1. tetragonal C4RhSi5 in P-4m2, No. 115: DFT (PBE) unit cell volume 111.6 Å³, number of formula units Z 1, volume per atom 11.16 Å³
2. tetragonal Ca2Cu11Ge4Zn in I4/mmm, No. 139: DFT (PBEsol) unit cell volume (Z = 2) 525.7 Å³, volume per atom 14.60 Å³
3. hexagonal C12HgLi in P6/mmm, No. 191: RPBE (remark: doubtful: it relaxed to a cell whose proportions differ from the given one's by over 8%) unit cell volume (Z = 1) 217.6 Å³, volume per atom 15.54 Å³
4. hexagonal S4Se4W3Zr in P-6m2, No. 187: GFN1-xTB (tight binding) (remark: doubtful: it relaxed to a cell whose proportions differ from the given one's by over 8%) unit cell volume (12 atoms) 228.4 Å³
5. greenockite (cadmium sulfide): AM05 unit cell volume 99.76 Å³, number of formula units Z 2
6. triclinic C10H8N2S in P-1, No. 2: r²SCAN+D3(BJ) unit cell volume (42 atoms) 421.8 Å³
7. ScIn2AlGaN5 in Cm: PET-MAD-S 1.6+D3(BJ) (machine-learned potential) unit cell volume 264.3 Å³, number of formula units Z 2
8. tetragonal Au5SbZr in P4/mmm, No. 123: HSE06 hybrid DFT unit cell volume (7 atoms) 143.6 Å³